{"compound": "PF3", "space_group": "P6_3mc", "system": "at 4 GPa", "method": "HSE06+BSE", "lowest direct exciton binding energy [eV]": 2.027, "lowest optically allowed excitonic transition energy [eV]": 5.575, "n(589 nm) with excitonic effects": 1.624}
{"compound": "Na2TlAgF6", "space_group": "R3", "method": "r2SCAN shifted to the HSE06 gap", "refractive index at 589 nm (E ⊥ c)": 1.61, "refractive index at 589 nm for light polarized along c": 1.62}
{"compound": "amorphous InSnSiOx (In:Sn:Si = 45:34:21)", "method": "r2SCAN+rVV10", "remark": "a learned potential made the glass", "mass per unit volume [g/cm^3]": 5.867, "modulus of elasticity [GPa]": 109.445, "mean cation coordination number": 5.427, "average bond length [Å]": 2.044, "formation energy [eV atom⁻¹]": -2.030}
{"compound": "BaCu3Al2", "space_group": "Cmcm", "method": "r2SCAN meta-GGA", "volume per atom [Å³ per atom]": 18.7}
{"compound": "GaThO", "space_group": "R-3m", "method": "DFT (PBEsol)", "calculated Eg [eV]": 0.00}
{"compound": "film of Rb2PtCl6(111) (Fm-3m) on Tl2PtCl6(111) (Fm-3m)", "method": "r2SCAN+rVV10 with HSE06 band edges", "hole barrier from the film into the substrate [eV]": -0.394, "electron barrier from the substrate into the film [eV]": 0.0607}
{"compound": "CsKZrS3", "space_group": "C2/c", "system": "Tb substitutional on K", "method": "r2SCAN+rVV10 with HSE06 band edges", "remark": "further charges may be stable", "free-to-bound emission linewidth at 300 K (hole capture in charge state +1) [eV]": 0.41}
{"compound": "SiGe", "space_group": "Amm2", "system": "+4.5% shear strain between [100] and [001]", "method": "DFT (PBEsol)", "energy relative to the unstrained structure [meV atom⁻¹]": 9.125, "shear stress component [GPa]": 3.049}
{"compound": "NaAcF4", "space_group": "P4/mmm", "method": "r2SCAN meta-GGA", "electron effective mass mn* (density of states) [mₑ]": 0.53, "effective density of states at the conduction band edge at 300 K [cm⁻³]": 9.6e+18, "energy difference between the first and second conduction bands [eV]": 1.25, "hole mass [mₑ]": 3.3, "mdh* [mₑ]": 7.0, "effective density of states in the valence band at 300 K [cm⁻³]": 4.6e+20}
{"compound": "Ta6MoIr", "space_group": "I4/mmm", "system": "(101) slab, top layer half a plane of Ta, then Ir", "method": "r2SCAN meta-GGA", "electron work function [eV]": 4.29}
{"compound": "Cs2Mg(SeO3)2", "space_group": "R-3m", "method": "r2SCAN meta-GGA", "ΔHf [eV atom⁻¹]": -1.68}
{"compound": "rock-salt SrO", "space_group": "Fm-3m", "system": "+1.6% biaxial strain in the (001) plane", "method": "DFT (PBEsol)", "static dielectric constant ε0": 22.1, "experiment": "unstrained SrO (Fm-3m): static permittivity = 13"}
{"compound": "Ba2MgGa2As4", "space_group": "C2/m", "method": "r2SCAN + spin-orbit coupling", "energy separation of the spin-split valence bands [meV]": 0.00, "coefficient α of the SOC-induced valence-band spin splitting [eV Å]": 0.00, "conduction-band spin splitting [meV]": 0.00, "CB spin-splitting coefficient α [eV Å]": 0.00}
{"compound": "Mg3Ni20B6", "space_group": "Fm-3m", "system": "neutral B vacancy, B-rich", "method": "r2SCAN meta-GGA", "unrelaxed E_form [eV]": 2.64}
{"compound": "In2GeTe4", "space_group": "I-4", "method": "r2SCAN and r2SCAN+rVV10", "static dielectric constant ε0": 20.5}
{"compound": "Y11Ta5O28", "space_group": "Pm", "method": "r2SCAN + spin-orbit coupling", "r²SCAN energy gap with spin-orbit interaction [eV]": 1.20}
{"compound": "Rh3GaB", "space_group": "P6_3/mmc", "method": "r2SCAN meta-GGA", "mean Bader effective charge QB of Rh [e]": -0.30, "mean Bader effective charge QB of Ga [e]": 0.59, "mean Bader effective charge QB of B [e]": 0.32}
{"compound": "skutterudite Ge3Ir2Se3", "method": "AMSET without the carriers' screening of phonons (r2SCAN's bands fitted to HSE06's, with spin-orbit coupling)", "electron mobility at 300 K (AMSET) [cm²/Vs]": 46, "AMSET-calculated power factor (PF) at 300 K, maximised over electron concentration [μW/(cm K²)]": 17.9, "AMSET-predicted Seebeck coefficient α at 300 K for 10¹⁹ cm⁻³ electron doping [μV K⁻¹]": -374, "peak dimensionless figure of merit for electron carriers at 300 K with an assumed phonon thermal conductivity κph": 0.41, "electron mobility μe at 300 K along the second-highest-mobility axis (AMSET) [cm²/Vs]": 36, "1/τ_POP (electrons, pure crystal, 300 K) [per ps]": 35.8}
{"compound": "Sr2CuO2F", "space_group": "R-3m", "method": "DFT (PBEsol)", "volume per atom [Å³ per atom]": 18.0}
{"compound": "YB4", "space_group": "P4/mbm", "system": "electron transport", "method": "HSE06 + spin-orbit coupling", "maximum S²σ/τ at 300 K [×10¹⁰ W/(m K² s)]": 0.13, "maximum S²σ/τ at 600 K [×10¹⁰ W/(m K² s)]": 0.71, "maximum S²σ/τ at 900 K [×10¹⁰ W/(m K² s)]": 1.7}
{"compound": "epsilon1-Cu3Ge", "space_group": "Pmmn", "method": "DFT (PBEsol)", "volume per atom [Å³ per atom]": 12.2}
{"compound": "Ca2AgOsO6", "space_group": "R3", "method": "HSE06 hybrid DFT", "calculated direct gap Eg^dir [eV]": 0.85}
{"compound": "BaCu2P4", "space_group": "I4/mmm", "method": "DFT (PBEsol)", "room-temperature resistivity [uOhm cm]": 68.4}
{"compound": "Na5AuO3", "space_group": "C2/m", "method": "r2SCAN meta-GGA", "ΔHf [eV atom⁻¹]": -1.23}